Rh1 Si2 (space group Fm-3m) | PET-OMAD-S (machine-learned potential) | longitudinal sound velocity vl (polycrystalline): 5.997 km s⁻¹ | speed of sound (shear waves, polycrystal): 2.452 km s⁻¹ | Debye temperature (elastic): 335.9 K
Zr4Te3Se (space group I4mm) | PBEsol | longitudinal sound velocity vl (polycrystalline): 3.921 km s⁻¹ | speed of sound (shear waves, polycrystal): 2.230 km s⁻¹ | Debye temperature (elastic): 259.7 K
In5Sn (space group C2/m) | r²SCAN | longitudinal sound velocity vl (polycrystalline): 2.626 km s⁻¹ | speed of sound (shear waves, polycrystal): 0.982 km s⁻¹ | Debye temperature (elastic): 111.1 K
Al1 Cu1 Pt1 Sc1 (space group F-43m) | MACE-MPA-0 (machine-learned potential) | longitudinal sound velocity vl (polycrystalline): 4.486 km s⁻¹ | speed of sound (shear waves, polycrystal): 2.092 km s⁻¹ | Debye temperature (elastic): 280.5 K
Rh1 Ru1 Ti1 Tl1 (space group F-43m), on the lattice of TiRuRhAl | PET-OMat-S (machine-learned potential) | longitudinal sound velocity vl (polycrystalline): 6.052 km s⁻¹ | speed of sound (shear waves, polycrystal): 2.889 km s⁻¹ | Debye temperature (elastic): 400.5 K
K3Cu2AgC6 (space group C2/m) | PBEsol (remark: doubtful: it relaxed to a cell whose proportions differ from the given one's by over 8%) | longitudinal sound velocity vl (polycrystalline): 4.694 km s⁻¹ | speed of sound (shear waves, polycrystal): 2.565 km s⁻¹ | Debye temperature (elastic): 302.0 K